Computed values

Calculations on MnFe3 (I4/mmm) with r2SCAN yield a product of resistivity and electron mean free path along the least favourable axis of 21.4 ×10⁻¹⁶ Ω m² and a current spin polarization of 23 %.